First-principles data

formula & space group & functional & bulk layer spacing d [Å] & shortest interatomic distance between layers [Å] \\
\hline
Ba4PdCu & P2/m & r2SCAN+rVV10 & 7.27 & 4.60 \\
BaSe2F10 & C2/c & r2SCAN+rVV10 & 7.65 & 2.85 \\